First-principles data

Crystal; Space group; Theory; Rate of change of the band gap with pressure [meV/GPa]; Computed dE_g/d ln V [eV]; B [GPa]
ordered Sn0.875Ge0.125O2; Immm; DFT (r2SCAN); 52.3; -10.7; 206